r²SCAN with the gap of HSE06, with independent particles gives tetragonal Ca$_{2}$AgAuTi$_{4}$O$_{12}$ (P4$_{2}$/nmc, no. 137) a film's extinction coefficient k at 633 nm of 0.07 and a film's refractive index n at 633 nm of 2.60.